DFT results

Within HSE06, InV3O9 in C2/c, No. 15 is found to have a unit cell volume (52 atoms) of 884.0 Å³ and a volume per atom of 17.00 Å³.
Within r²SCAN, Mg2Pd3Ag in P4/mmm, No. 123 is found to have a unit cell volume of 94.38 Å³ and a number of atoms in the cell of 6.
Ag2Te in Cmcm, No. 63 was studied in r²SCAN, where its unit cell volume equals 320.6 Å³, its number of formula units Z equals 4 and its volume per atom equals 26.72 Å³.
Within TPSS, ordered CdS0.5Se0.5 in P3m1, No. 156 is found to have a unit cell volume of 111.7 Å³ and a number of atoms in the cell of 4.
Mg4PdZn2 in R-3m, No. 166 was studied in r²SCAN, where its unit cell volume (hexagonal axes, Z = 3) equals 387.7 Å³.
ScSbTe in P4/nmm, No. 129 was studied in r2SCAN+rVV10, where its unit cell volume equals 151.4 Å³ and its number of formula units Z equals 2.
AlInO3 in P6_3/mmc, No. 194 was studied in LDA, where its unit cell volume (Z = 2) equals 106.1 Å³.
Within HSE06, TiS in P-6m2 is found to have a unit cell volume (2 atoms) of 28.96 Å³.
Cu6ScO8 in Fm-3m, No. 225 was studied in r²SCAN, where its unit cell volume (60 atoms) equals 751.2 Å³ and its volume per atom equals 12.52 Å³.
In5AlP2As4 in R3 was studied in SCAN+rVV10, where its unit cell volume (hexagonal axes) equals 939.6 Å³ and its number of formula units Z equals 3.
Within PET-MAD-S 1.6+D3(BJ) (machine-learned potential), Cs2GaH4F in P4/mmm, No. 123 is found to have a unit cell volume (Z = 1) of 161.1 Å³.
Ir3PtGa4 in P4/mmm, No. 123 was studied in r²SCAN, where its unit cell volume equals 113.1 Å³, its number of atoms in the cell equals 8 and its volume per atom equals 14.14 Å³.
Rh2Pd3Bi4 in Pmmn, No. 59 was studied in r2SCAN+rVV10, where its unit cell volume (Z = 2) equals 370.1 Å³.
CdHg3Se4 in P-43m was studied in PBEsol, where its unit cell volume equals 230.4 Å³ and its number of formula units Z equals 1.
PtPdNi2Ge4 in Pm, No. 6 was studied in r²SCAN, where its unit cell volume equals 118.6 Å³ and its number of atoms in the cell equals 8.
ScTiCu in P-62m, No. 189 was studied in r²SCAN, where its unit cell volume equals 160.1 Å³, its number of formula units Z equals 3 and its volume per atom equals 17.79 Å³.
Within PBEsol, ordered K2Na0.5Li0.5P in C2/m, No. 12 is found to have a unit cell volume (32 atoms) of 907.8 Å³ and a volume per atom of 28.37 Å³.
AuAg3 in P-6m2, No. 187 was studied in PBEsol, where its unit cell volume (Z = 1) equals 67.08 Å³ and its volume per atom equals 16.77 Å³.
BaAgP in P63/mmc was studied in r2SCAN+rVV10, where its unit cell volume (6 atoms) equals 154.3 Å³.
Within r²SCAN, Ti2HfNi in P4/mmm, No. 123 is found to have a unit cell volume (Z = 1) of 65.33 Å³.
Within rMS-RPBEl, CaCdSn in P6_3mc, No. 186 is found to have a unit cell volume of 162.1 Å³ and a number of formula units Z of 2.
KCaWReO8 in P2/c, No. 13 was studied in r²SCAN, where its unit cell volume (24 atoms) equals 347.5 Å³.
Within PBEsol, CaPdRhP2 in I-4m2, No. 119 is found to have a unit cell volume (Z = 2) of 156.9 Å³.
Within OFR2, Zr4N in Pm-3m, No. 221 is found to have a unit cell volume of 93.26 Å³, a number of formula units Z of 1 and a volume per atom of 18.65 Å³.